DFT-r2SCAN predicts that Pd8SbP2 (space group C2/m) has an E_form of -0.47 eV per atom.
MACE-MPA-0 (machine-learned potential) predicts that BaMn2PBi (space group I4mm) (remark: not the ground state) has an E_form of -0.43 eV per atom.
DFT-r2SCAN gives KLiRhF6 (space group P312) an E_form of -2.42 eV per atom.
r2SCAN+rVV10 predicts that C19H3Cl9N2S2 (space group P-1) has an E_form of 0.04 eV per atom.